First-principles data

compound; symmetry; functional; remark; result
MoSnTe4; #187; rev-vdW-DF2; -; unit cell volume (6 atoms) 168.0 Å³
dipotassium pentafluoroaluminate; #123; r2SCAN+D3(BJ)-ATM; -; unit cell volume (8 atoms) 126.4 Å³
ScCu4Cd; #216; DFT-PBEsol; -; "unit cell volume 335.6 Å³; number of atoms in the cell 24"
BiSbSeSTe; #10; PBE+D3(BJ); -; "unit cell volume 281.9 Å³; number of atoms in the cell 10"
Ni2PdCl6; #11; DFT-PBE; -; unit cell volume (Z = 2) 444.4 Å³
KZnP; #194; DFT-r2SCAN; -; "unit cell volume 145.0 Å³; number of formula units Z 2"
TiMnH4; #123; DFT-PBEsol; -; unit cell volume (Z = 1) 36.90 Å³
AlB6As7; #146; DFT-r2SCAN; -; "unit cell volume (hexagonal axes) 625.7 Å³; number of formula units Z 3; volume per atom 14.90 Å³"
W3MoS7Se; P3m1; PBE+D3(BJ); -; "unit cell volume 212.2 Å³; number of formula units Z 1; volume per atom 17.68 Å³"
Be3HgZn3Se7; #160; SevenNet-0 (machine-learned potential); -; "unit cell volume (hexagonal axes) 916.9 Å³; number of formula units Z 3; volume per atom 21.83 Å³"
Zr2CrFe3; #166; r2SCAN+rVV10; "not the ground state; doubtful"; "unit cell volume (hexagonal axes, 18 atoms) 266.8 Å³; volume per atom 14.82 Å³"
PtTeSe; P3m1; r2SCAN+rVV10; -; "unit cell volume 67.89 Å³; number of atoms in the cell 3"
CsRbSnF6; #156; PET-MAD-S 1.6 (machine-learned potential); -; "unit cell volume 162.5 Å³; number of formula units Z 1; volume per atom 18.05 Å³"
ZrNbCSi; #160; DFT-PBE; -; "unit cell volume (hexagonal axes, Z = 3) 181.4 Å³; volume per atom 15.12 Å³"
AgHC2O2; #14; r2SCAN+rVV10; -; "unit cell volume 514.6 Å³; number of formula units Z 8"
Au2In; Pnma; DFT-r2SCAN; -; "unit cell volume 235.1 Å³; number of atoms in the cell 12"
Sc6P5S; #12; DFT-r2SCAN; -; "unit cell volume 446.9 Å³; number of atoms in the cell 24"
trichlorosulfonium hexachloroantimonate; #12; r2SCAN+D4; -; "unit cell volume 1282 Å³; number of formula units Z 4; volume per atom 29.13 Å³"
Al7P3As4; #160; PET-OMAD-S (machine-learned potential); -; unit cell volume (hexagonal axes, Z = 3) 916.0 Å³
VO; P63/mmc; r2SCANh; -; "unit cell volume 39.20 Å³; number of atoms in the cell 4"
K3I2Br; #71; r2SCAN+rVV10; -; "unit cell volume 483.5 Å³; number of formula units Z 2"
B3 beryllium monosulfide; -; DFT (LDA); -; unit cell volume (Z = 4) 111.0 Å³
ordered Cs1.5Rb0.5S; #115; DFT-r2SCAN; -; "unit cell volume 263.0 Å³; number of atoms in the cell 6"
Ca8YFe; #164; DFT-r2SCAN; -; "unit cell volume 780.0 Å³; number of formula units Z 2"